DFT results

TiMo5 [P-3m1] was studied in AM05, where its unit-cell volume (Z = 1) equals 91.20 Å³.
Within PBEsol, Rb2NaAgTiS4 [C222] is found to have a unit cell volume of 496.3 Å³ and a number of formula units Z of 2.